Calculated properties

Task: estimate the DFT-r2SCAN result for Sr7Ir4O19 in P-1.
Answer: magnitude of m_s(Ir) with SOC 0.91 μB

Task: estimate the r2SCAN+rVV10 result for CeThSe2 in I41/amd.
Answer: magnitude of m_s(Ce) with SOC 0.99 μB

Q: What does DFT-r2SCAN give for Sr2CePaO6 in P21/c?
A: The magnitude of m_s(Ce) with SOC is 0.92 μB and the total spin mag. moment incl. SO coupling is 0.99 μB per formula unit.

Task: estimate the r2SCAN+U result for Na2NpCl5 in Cmcm.
Answer: magnitude of m_s(Np) with SOC 3.54 μB and total spin mag. moment incl. SO coupling 3.88 μB per formula unit

Task: estimate the r2SCAN+rVV10 result for Na2CeAcS4 in P2/m.
Answer: magnitude of m_s(Ce) with SOC 0.98 μB and total spin mag. moment incl. SO coupling 0.99 μB per formula unit

Task: estimate the DFT-r2SCAN result for CaLa2NiPt8 in R-3m.
Answer: magnitude of m_s(Ni) with SOC 0.53 μB and total spin mag. moment incl. SO coupling 0.90 μB per formula unit

Q: What does r2SCAN+rVV10 give for Ca2Sc2Bi2S in I4/mmm?
A: The magnitude of m_s(Sc) with SOC is 0.25 μB and the total spin mag. moment incl. SO coupling is 1.19 μB per formula unit.

Q: What does DFT-r2SCAN give for Fe2Co3Ir4 in C2/m?
A: The magnitude of m_s(Fe) with SOC is 3.15 μB and the total spin mag. moment incl. SO coupling is 12.44 μB per formula unit.

Q: What does r2SCAN+U+rVV10 give for Na2TlTiCl6 in P1?
A: The magnitude of m_s(Ti) with SOC is 0.84 μB and the total spin mag. moment incl. SO coupling is 1.00 μB per formula unit.

Q: What does r2SCAN+U give for Yb2Co(SO4)2(TeO3)2 in P-1?
A: The magnitude of m_s(Yb) with SOC is 0.86 μB, the magnitude of m_s(Co) with SOC is 2.60 μB and the total spin mag. moment incl. SO coupling is 1.17 μB per formula unit.

Q: What does r2SCAN+rVV10 give for GdYPI2 in P3m1?
A: The magnitude of m_s(Gd) with SOC is 7.02 μB.

Q: What does DFT-r2SCAN give for CuSb3(PO4)6 in R3?
A: The magnitude of m_s(Cu) with SOC is 1.14 μB and the total spin mag. moment incl. SO coupling is 2.00 μB per formula unit.

Task: estimate the r2SCAN+rVV10 result for TlRuO3 in R-3.
Answer: magnitude of m_s(Ru) with SOC 1.32 μB

Task: estimate the r2SCAN+U+rVV10 result for NaTl2MnBr5 in Cmc21.
Answer: magnitude of m_s(Mn) with SOC 4.58 μB

Q: What does DFT-r2SCAN give for Cs2ReClF5 in I4mm?
A: The magnitude of m_s(Re) with SOC is 1.40 μB.

Q: What does r2SCAN+U give for TlBi2FeO6 in P21/c?
A: The magnitude of m_s(Fe) with SOC is 3.98 μB.

Task: estimate the DFT-r2SCAN result for Ce3NpZr2N6 in C2/m.
Answer: magnitude of m_s(Ce) with SOC 0.34 μB and magnitude of m_s(Np) with SOC 2.42 μB

Task: estimate the DFT-r2SCAN result for CaEu(OH)2I2 in Cm.
Answer: magnitude of m_s(Eu) with SOC 6.70 μB and total spin mag. moment incl. SO coupling 6.98 μB per formula unit

Task: estimate the r2SCAN+rVV10 result for KYbGeSe4 in P21.
Answer: magnitude of m_s(Yb) with SOC 0.55 μB

Q: What does DFT-r2SCAN give for Na2Am(CO3)(PO4) in P21/m?
A: The magnitude of m_s(Am) with SOC is 5.34 μB and the total spin mag. moment incl. SO coupling is 5.86 μB per formula unit.

Q: What does r2SCAN+U give for CsIn2PuCl6 in C2?
A: The magnitude of m_s(Pu) with SOC is 4.55 μB and the total spin mag. moment incl. SO coupling is 4.85 μB per formula unit.

Task: estimate the r2SCAN+rVV10 result for ReSe2Cl12 in Fdd2.
Answer: magnitude of m_s(Re) with SOC 1.70 μB

Q: What does DFT-r2SCAN give for Cr2CoIr in P4/mmm?
A: The magnitude of m_s(Co) with SOC is 1.21 μB and the total spin mag. moment incl. SO coupling is 1.03 μB per formula unit.

Task: estimate the DFT-r2SCAN result for Sr3OsO6 in P-1.
Answer: magnitude of m_s(Os) with SOC 0.83 μB